compound; space group; case; theory; heat of formation [eV per atom]; lab value
WTiC; R3m; -; PBEsol; -0.43; -
CaMgSi; Pnma; -; LAK; -0.44; -
AuBiCa; R3m, No. 160; -; r²SCAN; -0.77; -
NaN3; R-3m; started as R3m; PBEsol; -0.18; formation enthalpy 21.7 kJ/mol, or 0.0562 eV/atom (298.15 K)
OsBeSi; I4mm; -; PBE; -0.48; -
BN; Fmm2; -; rev-vdW-DF2; -1.35; BN (phase not stated): formation enthalpy -254 kJ/mol (298 K)
δ′-niobium(III) nitride; -; -; PBE; -1.15; NbN (hexagonal): formation enthalpy -55.9 kcal/mol (298 K)
PdSe₃Sr₂; Immm, No. 71; -; TPSS; -1.43; -
BrCl₂Cs₃; P3̄m1, No. 164; -; LDA; -2.14; -
VS; P-6m2; -; PBE; -0.90; VS (B8, P63/mmc): formation enthalpy -188 kJ/mol (298 K)
CuF₂O₂V; Cmcm, No. 63; -; r2SCAN+rVV10; -2.27; -
BaIr2Sn2; I4/mmm; -; r²SCAN; -0.47; -
SiTa₂V₃; P6₃/mmc, No. 194; -; r²SCAN; -0.37; -
GaLi₇Rh₂; Imma, No. 74; -; r²SCAN; -0.20; -
Cl₂InNO₂; Cmcm, No. 63; -; rev-vdW-DF2; -0.81; -
KMn₂OSb; I4mm, No. 107; -; r²SCAN; -0.84; -